First-principles data

Crystal  Space group  Method  Volume of the unit cell (Z = 4) [Å³]
zinc monosulfide  Pnma, #62  rev-vdW-DF2  166.8